DFT-r2SCAN run on orthorhombic Ba2SiO4 in Pnma finished: orientationally averaged static dielectric constant ε(0) = 15.9, average polar phonon energy = 44 meV, mean energy of the phonon modes ⟨E_ph⟩ = 43 meV